Simulation summary

## orthorhombic CrBi3O7 (C2221)
r²SCAN+U results
unit-cell volume (Z = 4): 593.1 Å³

## RuVO4 (P21/c)
DFT (PBEsol) results
unit-cell volume (12 atoms): 109.0 Å³
volume per atom: 9.085 Å³

## pyrite-type MnTe2
HSE06+D3 results
remark: D3 may have made this false
unit-cell volume (Z = 4): 316.9 Å³

## Sr4N2FBr (C2/m)
SevenNet-0+D3(BJ) (machine-learned potential) results
volume of the conventional unit cell (Z = 2): 342.5 Å³

## K3Ta3V2O14 (P31m)
r2SCAN meta-GGA results
conventional cell volume (Z = 1): 305.4 Å³

## monoclinic Sn2InMg3 (C2/c)
r2SCAN meta-GGA results
unit cell volume (24 atoms): 580.1 Å³

## trigonal Fe2YO6 (P-31m)
r2SCAN meta-GGA results
volume of the conventional unit cell (Z = 1): 99.20 Å³

## Ag24OS7Br8 (P-1)
r²SCANh results
unit cell volume (Z = 1): 880.0 Å³

## orthorhombic Co5Ta3 (Cmmm)
EAM (force field) results
remark: doubtful: it relaxed to a cell whose proportions differ from the given one's by over 8%
unit-cell volume: 208.8 Å³
number of formula units Z: 2
volume per atom: 13.05 Å³

## orthorhombic Na2As3 (Fmmm)
r2SCAN meta-GGA results
cell volume V (40 atoms): 982.4 Å³

## monoclinic SnZnPb2Te4 (P2/m)
r2SCAN meta-GGA results
cell volume V (Z = 1): 249.7 Å³
volume per atom: 31.21 Å³

## tetragonal Ga2NSb (P-4m2)
r²SCAN+D4 results
volume of the unit cell: 74.67 Å³
number of atoms in the cell: 4

## tetragonal AlLaO3 (I4/mcm)
AM05 results
unit-cell volume (20 atoms): 217.4 Å³

## AgHg2GaS4 (I-42m)
r²SCAN0+SOC results
unit cell volume (Z = 2): 373.1 Å³

## orthorhombic GaIr2YCa (Imm2)
r²SCAN+D3(BJ) results
conventional cell volume: 198.5 Å³
number of formula units Z: 2
volume per atom: 19.85 Å³

## orthorhombic SnZn5Se4Te2 (Pmm2)
PET-MAD-S 1.6 (machine-learned potential) results
unit-cell volume (Z = 1): 266.1 Å³